barium magnesium telluride BaMg₃Te₄ (Pm3̄m, cubic) | DFT-LDA | volume of the conventional unit cell: 243.9 Å³ | number of formula units Z: 1